First-principles data

| Formula | Space group | Case | Theory | Remark | Result |
|---|---|---|---|---|---|
| monoclinic BaZnAs$_{2}$O$_{7}$ | P2$_{1}$/c, monoclinic | CB electrons | r2SCAN + SOC | - | S (300 K, doping 1e+18 cm⁻³) -390 μV/K; S (300 K, doping 1e+19 cm⁻³) -201 μV/K; S (300 K, doping 1e+20 cm⁻³) -63 μV/K |
| trigonal AlGeP | P3m1, trigonal | holes | r2SCAN + SOC | The undoped crystal's own electrons and holes change the coefficient by 10 μV/K or more up to 10¹⁸ per cm³ at 900 K, and the second set's often at heavier doping and lower temperature too. Those values hang on the gap, and on giving electrons and holes the same relaxation time. r2SCAN usually makes a gap too narrow. HSE06 gives these bands a gap of 1.20 eV | S (300 K, doping 1e+18 cm⁻³) 390 μV/K; S (300 K, doping 1e+19 cm⁻³) 206 μV/K; S (300 K, doping 1e+20 cm⁻³) 80 μV/K; S (300 K, doping 1e+21 cm⁻³) 20 μV/K |
| hexagonal PrPdP | P6$_{3}$/mmc, hexagonal | CB electrons | r2SCAN + SOC | The undoped crystal's own electrons and holes change the coefficient by 10 μV/K or more up to 10²¹ per cm³ at 300 K, up to 10²¹ at 600 K and up to 10²¹ at 900 K, and the second set's often at heavier doping and lower temperature too. Those values hang on the overlap, and on giving electrons and holes the same relaxation time. r2SCAN can close a real gap. In the DFT code and without spin-orbit coupling, HSE06 gives these bands no gap | S (300 K, doping 1e+18 cm⁻³) -4 μV/K; S (300 K, doping 1e+19 cm⁻³) -4 μV/K; S (300 K, doping 1e+20 cm⁻³) -4 μV/K; S (300 K, doping 1e+21 cm⁻³) -6 μV/K |
| tetragonal ordered GaSb$_{0.75}$As$_{0.25}$ | I$\bar{4}$2m, tetragonal | CB electrons | HSE06 + SOC | - | S (300 K, doping 1e+18 cm⁻³) -291 μV/K; S (300 K, doping 1e+19 cm⁻³) -139 μV/K; S (300 K, doping 1e+20 cm⁻³) -53 μV/K |